Crystal; Symmetry; System; Method; Remark; Result
lithium calcium zirconium chloride (Li2CaZrCl8); P-1; -; r2SCAN+rVV10 shifted to the HSE06 gap; -; "refractive index extrapolated to infinite wavelength 1.76; electronic dielectric constant 3.11; real refractive index (589 nm) 1.80; optical anisotropy Δn in the long-wavelength limit 0.057; birefringence Δn at 589 nm 0.067; V-number 29"
RbLi2PSe2S2; Fmm2; -; r²SCAN; -; "average electronic part of the relative permittivity 4.098; direction-averaged n(0) 2.025"
iron scandium tin oxide (FeSc2SnO6); P1; -; r2SCAN+U; -; magnitude of ms(Fe) with SOC 3.42 Bohr magnetons
zirconium titanium arsenide (ZrTi2As); Cmcm; -; r²SCAN; -; "real part of the dielectric function at 633 nm 2.0; ε2 at 633 nm 19"
tetragonal Ti2N(210) on hexagonal ZnO(10-10); -; -; r2SCAN+rVV10; -; "d_min (film–substrate) 1.91 Å; interfacial dipole energy -0.42 eV"
ZnErAsO; P4/nmm; -; r²SCAN; -; "principal EFG component Vzz at the Zn site -0.84 ×10²¹ V/m²; quadrupole asymmetry parameter for zinc 0.00; size of the Zn NMR quadrupolar coupling CQ 2.48 MHz; highest nuclear quadrupole resonance frequency of zinc 0.743 MHz"
Sc-In-Ga compound ScIn2Ga; P4/mmm; -; r²SCAN; -; atomic volume 20.8 Å³ per atom
CdAu2SiS2Se2; C2; -; GGA-PBEsol; doubtful; "average electronic part of the relative permittivity 9.435; direction-averaged n(0) 3.072"
AuTi4AsO2; P-6m2; -; MACE-MPA-0 (machine-learned potential); "doubtful: it relaxed to a cell whose proportions differ from the given one's by over 8%; without LO-TO splitting"; ω_max(Γ) 308 cm-1
lithium thallium sulfide (LiTlS); P3m1; -; DFT-LDA; -; ΔEf -0.78 eV atom⁻¹
Ti-Nb-Ni compound TiNbNi; Fddd; -; r²SCAN; -; "principal EFG component Vzz at the Ti site -2.01 ×10²¹ V/m²; quadrupole asymmetry parameter for titanium 0.86; size of the Ti NMR quadrupolar coupling CQ 12.0 MHz; highest nuclear quadrupole resonance frequency of titanium 2.37 MHz; principal EFG component Vzz at the Nb site -11.6 ×10²¹ V/m²; quadrupole asymmetry parameter for niobium 0.67"
BiSb3Te3S3; Cm; conduction electrons; HSE06+SOC; -; "Seebeck coefficient (1e+18 cm⁻³ doping, 300 K) -250 uV/K; Seebeck coefficient (1e+19 cm⁻³ doping, 300 K) -106 uV/K; Seebeck coefficient (1e+20 cm⁻³ doping, 300 K) -44 uV/K"